Calculated properties

tetragonal AlBP2 (space group P-4m2), 4 GPa by TPSSh → calculated bandgap energy 1.17 eV
cubic F6O6Sb4Zn3 (space group I-43m) by GW (G0W0@r²SCAN) → calculated bandgap energy 5.70 eV